{"formula": "Y₄Mo₄O₁₁", "sg": "Pbam", "xc": "r2SCAN meta-GGA", "asymptotic Curie temperature [K]": -389}
{"formula": "MoCrMn4", "sg": "F-43m", "xc": "r2SCAN meta-GGA", "asymptotic Curie temperature [K]": -1580}
{"formula": "Rb2IrCl4F2", "sg": "C2/m", "xc": "r²SCAN+rVV10", "asymptotic Curie temperature [K]": 2.5}
{"formula": "LiCrS₂", "sg": "P-3m1", "xc": "r2SCAN meta-GGA", "asymptotic Curie temperature [K]": -42, "measured": "Curie-Weiss temperature -276 K"}
{"formula": "SrCoZr₂N₄", "sg": "Cmcm", "xc": "r2SCAN meta-GGA", "asymptotic Curie temperature [K]": -343}
{"formula": "manganese selenide", "sg": "P4/nmm", "xc": "r2SCAN meta-GGA", "asymptotic Curie temperature [K]": -2130, "magnon velocity (minimum) [km s⁻¹]": 6.5, "measured": "MnSe (α, Fm-3m): Curie-Weiss temperature -361 K (magnetic susceptibility)"}
{"formula": "V₃Mn₃Si₂", "sg": "R32", "xc": "r2SCAN meta-GGA", "asymptotic Curie temperature [K]": -1480}
{"formula": "C₂₂H₃₂CoN₂O₁₀", "sg": "P1", "xc": "r²SCAN+rVV10", "asymptotic Curie temperature [K]": -0.37}